Computed values

Within r²SCAN, Ba3Ga2Ge2 (space group C2/m) is found to have a L* (CIELAB colour) of 71, a CIELAB a* of -2, a b* of -2 and a C*ab of 3.
Within r²SCAN, BiPtSc (space group #216) is found to have a L* (CIELAB colour) of 76, a CIELAB a* of 2, a b* of -3 and a C*ab of 3.
AlNi6Ca2Si (space group #148) was studied in r²SCAN, where its L* (CIELAB colour) equals 79, its CIELAB a* equals 0.00, its b* equals 4 and its C*ab equals 4.
In3AgZr4 (space group #139) was studied in r²SCAN, where its L* (CIELAB colour) equals 73, its CIELAB a* equals 1, its b* equals -1 and its C*ab equals 1.
Al4IrYSi2 (space group #123) was studied in r²SCAN, where its L* (CIELAB colour) equals 79, its CIELAB a* equals -1, its b* equals 5 and its C*ab equals 5.
Within r²SCAN, Ga2Au5Ba (space group #71) is found to have a L* (CIELAB colour) of 86, a CIELAB a* of -4, a b* of 7 and a C*ab of 8.
Within r²SCAN, Au2PtIrLa4 (space group #10) is found to have a L* (CIELAB colour) of 85, a CIELAB a* of 4, a b* of 41 and a C*ab of 41.
Within r²SCAN, VNb3 (space group #225) is found to have a L* (CIELAB colour) of 81, a CIELAB a* of 0.00, a b* of 1 and a C*ab of 1.
Within r²SCAN, Al5Cu3Ca2 (space group #72) is found to have a L* (CIELAB colour) of 81, a CIELAB a* of 6, a b* of 11 and a C*ab of 12.
Al2PtPdSr (space group #129) was studied in r²SCAN, where its L* (CIELAB colour) equals 84, its CIELAB a* equals 0.00, its b* equals 3 and its C*ab equals 3.
YHgPb2 (space group P4/mmm) was studied in r²SCAN, where its L* (CIELAB colour) equals 86, its CIELAB a* equals 0.00, its b* equals 4 and its C*ab equals 4.
ZnAgBaSb2 (space group #119) was studied in r2SCAN+rVV10, where its L* (CIELAB colour) equals 71, its CIELAB a* equals 0.00, its b* equals -4 and its C*ab equals 4.
Mo2NbTa6 (space group #12) was studied in r²SCAN, where its L* (CIELAB colour) equals 77, its CIELAB a* equals 2, its b* equals 1 and its C*ab equals 2.
Within r²SCAN, GaNi4V (space group #12) is found to have a L* (CIELAB colour) of 85, a CIELAB a* of -3, a b* of 2 and a C*ab of 3.
Within r²SCAN, Ga6Pr (space group #125) is found to have a L* (CIELAB colour) of 83, a CIELAB a* of 1, a b* of 0.00 and a C*ab of 1.
Ni16Zr6Si7 G-phase was studied in r²SCAN, where its L* (CIELAB colour) equals 79, its b* equals 6 and its C*ab equals 6.
Within r²SCAN, Cu6Ca2Sr (space group #191) is found to have a L* (CIELAB colour) of 79, a CIELAB a* of 0.00, a b* of 3 and a C*ab of 3.
Ga4Ag3MgLa2 (space group #115) was studied in r²SCAN, where its L* (CIELAB colour) equals 78, its CIELAB a* equals 2, its b* equals 5 and its C*ab equals 5.
Ga3Cu7La2 (space group #10) was studied in r²SCAN, where its L* (CIELAB colour) equals 79, its CIELAB a* equals 2, its b* equals 4 and its C*ab equals 4.
ordered BaIn1.5Ga2.5 (space group #115) was studied in r²SCAN, where its L* (CIELAB colour) equals 81, its CIELAB a* equals 1, its b* equals -2 and its C*ab equals 3.
Ga3InCu4Sr2 (space group #115) was studied in r²SCAN, where its L* (CIELAB colour) equals 87, its CIELAB a* equals 0.00, its b* equals 7 and its C*ab equals 7.
Within r²SCAN, TaAuS2 (space group #194) is found to have a L* (CIELAB colour) of 71, a CIELAB a* of -5, a b* of 11 and a C*ab of 12.
Ba2PdCuP2 (space group P-6m2) was studied in r²SCAN, where its L* (CIELAB colour) equals 65, its CIELAB a* equals -4, its b* equals 3 and its C*ab equals 5.
PtNiMnNb (space group #47) was studied in r²SCAN, where its L* (CIELAB colour) equals 82, its CIELAB a* equals 1, its b* equals -1 and its C*ab equals 1.
Within r²SCAN, IrRhTaMg (space group #119) is found to have a L* (CIELAB colour) of 76, a CIELAB a* of 0.00, a b* of 2 and a C*ab of 2.
GaPd7P2 (space group #139) was studied in r²SCAN, where its L* (CIELAB colour) equals 81, its CIELAB a* equals 1, its b* equals 8 and its C*ab equals 8.
Within r²SCAN, CoScBC (space group #129) is found to have a L* (CIELAB colour) of 75, a CIELAB a* of 0.00, a b* of 5 and a C*ab of 5.
Within r2SCAN+rVV10, Rh2AsTe (space group #99) is found to have a L* (CIELAB colour) of 76, a CIELAB a* of -5, a b* of -3 and a C*ab of 6.
Ga4Ir5Mo (space group #123) was studied in r²SCAN, where its L* (CIELAB colour) equals 77, its CIELAB a* equals 5, its b* equals 3 and its C*ab equals 5.
ordered HfGe0.5Si0.5 (space group #38) was studied in r²SCAN, where its L* (CIELAB colour) equals 75, its CIELAB a* equals 1, its b* equals 1 and its C*ab equals 1.
Within r²SCAN, Al3Zn2Mg2 (space group #12) is found to have a L* (CIELAB colour) of 92, a CIELAB a* of -1, a b* of -1 and a C*ab of 2.
Ag6ZrSc (space group #12) was studied in r²SCAN, where its L* (CIELAB colour) equals 73, its CIELAB a* equals 6, its b* equals 2 and its C*ab equals 6.